DFT results

compound & space group & case & functional & result \\
\hline
Pb3 S3 Se2 Sn2 & R3m & P = 1 GPa & GGA-PBEsol & lowest optical phonon frequency at Γ (imaginary shown as negative) 36.18 1/cm \\
Eu2TeF2 & I4/mmm & - & r2SCAN meta-GGA & electron effective mass m* 0.52 m_e \\